First-principles data

Fe2UP2 (space group I4/mmm, no. 139) by DFT-r2SCAN => shear modulus 86.7 GPa, Young's modulus 215 GPa, Poisson ratio 0.24, density 9.60 g/cm³, hydrostatic bulk modulus 137 GPa, universal anisotropy index 0.23
arsenic(II) sulfide (space group C2/c, no. 15) by r2SCAN+D4 => shear modulus 5 GPa, Young's modulus 14 GPa